Crystal & Symmetry & Theory & States at Fermi level with spin-orbit coupling [per eV per atom] \\
\hline
Am2ClF6 & C2/m & DFT (r2SCAN) & 0.72 \\
Nb3Mo3SnSi & No. 146 & DFT (r2SCAN) & 0.38 \\
Y4RhTeSe2 & P2/m & r2SCAN+rVV10 & 0.65 \\
Ni2Pt8Ga & No. 12 & DFT (r2SCAN) & 0.83 \\